Computed values

r2SCAN meta-GGA gives orthorhombic IrPd$_2$Ga$_2$ in Cmmm, no. 65 a maximum ρλ over the transport axes of 24.1 ×10⁻¹⁶ Ω m². r2SCAN + SOC gives p-type carriers in rhombohedral Sr$_6$CdSn(BO$_3$)$_6$ in R$\bar{3}$, no. 148 (remark: The holes are so heavy that they may hop rather than move in bands, which the calculation assumes) a thermoelectric power (TEP) at 900 K with doping of 1e+18 per cubic centimetre of 848 μV/K, a thermoelectric power (TEP) at 900 K with doping of 1e+19 per cubic centimetre of 649 μV/K, a thermoelectric power (TEP) at 900 K with doping of 1e+20 per cubic centimetre of 451 μV/K and a thermoelectric power (TEP) at 900 K with doping of 1e+21 per cubic centimetre of 251 μV/K. r2SCAN+rVV10 predicts that wolframite-type MnMoO4 in P2/c has an E$_{coh}$ of 5.68 eV/atom. r2SCAN meta-GGA gives tetragonal ordered Zr$_{0.5}$Ti$_{1.5}$Ge in I4mm, no. 107 a slope of ln(magnetic moment) vs. ln(volume) of 1.44 and a bulk modulus of 128 GPa. r2SCAN meta-GGA gives HfCo2Au in P4/mmm a σ$_{abs}$/V for a small spherical nanoparticle in water at λ = 400–700 nm of 7.8 μm²/μm³ and a σ$_{abs}$/V for a small spherical nanoparticle in water at λ = 700–1350 nm of 2.4 μm²/μm³. r2SCAN+rVV10 gives trigonal TiMo$_3$Se$_2$Te$_6$ in P3m1, no. 156 a softest optical mode frequency at q = 0 (negative if unstable) of 14.43 cm^-1. MACE-MPA-0 (machine-learned potential) predicts that tetragonal La$_2$PdZnAs$_2$O$_2$ in P$\bar{4}$m2, no. 115 has a softest optical mode frequency at q = 0 (negative if unstable) of 56.85 cm^-1. r2SCAN meta-GGA gives tetragonal Re$_2$Al in I4/mmm, no. 139 a mean Bader charge on rhenium atoms of -1.04 e and a mean Bader charge on aluminum atoms of 2.08 e. r2SCAN+rVV10 gives monoclinic SrLa$_2$YSe$_4$ in P2/m, no. 10 a ΔE$_f$ of -2.20 eV/atom. r2SCAN+rVV10 predicts that monoclinic Ba$_3$Zn$_2$As$_4$(001) surface in C2/m, no. 12 (terminated by Ba over As) has an outward relaxation of surface Ba atoms relative to the slab center of -0.23 angstrom. vdW-DF-cx predicts that hexagonal YPt$_2$Al(10$\bar{1}$0) surface in P6$_3$/mmc, no. 194 (11.2 Å film) (remark: doubtful: it includes the strain energy of another functional's geometry) has a γ$_{surf}$ of 2.22 J m⁻². HSE06 + SOC predicts that electrons in Na2Cd(SO4)2 in C2/c has a thermoelectric power (TEP) at 900 K with doping of 1e+18 per cubic centimetre of -563 μV/K, a thermoelectric power (TEP) at 900 K with doping of 1e+19 per cubic centimetre of -366 μV/K and a thermoelectric power (TEP) at 900 K with doping of 1e+20 per cubic centimetre of -180 μV/K.